Simulation summary

MgV2Pd8 (#12); r²SCAN; unit cell volume: 326.7 Å³; number of formula units Z: 2
Ti4Ag5Au (Amm2); r²SCAN; unit cell volume (20 atoms): 343.2 Å³
LaNbO4 (#13); GGA-PBEsol; unit cell volume (Z = 2): 162.1 Å³; volume per atom: 13.51 Å³
NiPdF6 (#148); GGA-PBE; unit cell volume (hexagonal axes): 299.5 Å³; number of formula units Z: 3; volume per atom: 12.48 Å³
YbPt2Si2 (#139); r²SCAN; unit cell volume (Z = 2): 170.8 Å³
FrPtCl6 (#166); PET-MAD-S 1.6 (machine-learned potential); unit cell volume (hexagonal axes): 706.1 Å³; number of atoms in the cell: 24
LuGaO3 (#167); GGA-PBEsol; unit cell volume (hexagonal axes, Z = 6): 321.2 Å³
ordered In0.25Ga0.75P0.25As0.75 (#25); GGA-PBEsol; unit cell volume: 186.3 Å³; number of atoms in the cell: 8
elpasolite Cs2NaScCl6; PET-OMat-S (machine-learned potential); unit cell volume: 1215 Å³; number of formula units Z: 4
InAlN2 (#26); GGA-PBEsol; unit cell volume: 102.0 Å³; number of formula units Z: 2
LaScAl2O6 (#164); GGA-PBE; unit cell volume (Z = 1): 121.1 Å³
Y2Ru2Ga3 (#12); SevenNet-l3i5 (machine-learned potential); unit cell volume: 266.4 Å³; number of atoms in the cell: 14